At the DFT (r2SCAN) level, PuRuSb (P-62m, hexagonal) shows a mean Bader charge (Pu) of 1.25 e, a mean Bader charge (Ru) of -0.89 e and a mean Bader charge (Sb) of -0.36 e.